First-principles data

formula	space group	system	theory	lattice thermal conductivity within one 100 nm grain (a) [W/(m K)]	lattice thermal conductivity within one 100 nm grain (b) [W/(m K)]	lattice thermal conductivity within one 100 nm grain (c) [W/(m K)]
CeTeCl	P4/nmm	at 600 K	r2SCAN+rVV10	1.9	1.9	1.3
UPb2TeO8	P2_1/c	calculated at 600 K	DFT-r2SCAN	1.2	1.2	1.2
Bi2Ag4O5	Pnna	calculated at 300 K	DFT-r2SCAN	1.1	0.70	0.71
Al2SrTe4	I422	calculated at 300 K	r2SCAN+rVV10	0.82	0.82	2.4
MgS	P6_3mc	calculated at 600 K	DFT-r2SCAN	9.6	9.6	6.8
SnCdCu2Te2S2	Fmm2	calculated at 300 K	r2SCAN+rVV10	2.5	2.1	1.2
Ca2HfO4	Pbca	at 600 K	DFT-r2SCAN	2.6	2.4	2.2
Ce3LaRb4S8	R-3m	calculated at 600 K	r2SCAN+rVV10	1.6	1.6	0.95
21R-SiC	-	calculated at 300 K	DFT-r2SCAN	98	98	63
K2Si4O9 wadeite	-	calculated at 300 K	DFT-r2SCAN	2.8	2.8	5.7
TiMgKCl6	C2/c	calculated at 300 K	r2SCAN+U+rVV10	1.2	1.1	0.51
BiGaBa2O	P2_1/m	calculated at 300 K	r2SCAN+rVV10	1.3	2.0	1.1